| compound | symmetry | method | remark | M<sub>tot</sub> [μB per formula unit] |
|---|---|---|---|---|
| FeMnPtPd2Ni3 | Pm | r²SCAN+rVV10 | another spin order may be lower | 10.21 |
| Ag<sub>3</sub>ScO<sub>3</sub> | R-3c | r2SCAN | - | 0.00 |
| GaCr<sub>4</sub>S<sub>8</sub> | F-43m | r2SCAN | - | 11.00 |
| TiP2O7 | P21 | r²SCAN+rVV10 | - | 0.00 |
| KGdI<sub>4</sub> | P-1 | r2SCAN | the magnetic order is undecided | 7.00 |
| BaHo2NiO5 | Immm | r2SCAN | 4f moments left out | 0.00 |
| BaCdAsI | P-3m1 | r²SCAN+rVV10 | - | 0.00 |
| L21 Ni<sub>2</sub>HfAl | - | LAK | in its own antiferromagnetic order | 0.00 |
| CsIn<sub>4</sub>I<sub>5</sub> | R-3m | r²SCAN+rVV10 | - | 0.00 |
| Co2Ir2Ni | Cm | r2SCAN | another spin order may be lower | 5.59 |
| cobaltous chromate (CoCrO<sub>4</sub>) | Cmmm | r²SCAN+U | - | 1.00 |
| MnFe<sub>2</sub>Ge<sub>3</sub> | Cmmm | MS1 | other calculations of this phase find no net moment | 5.22 |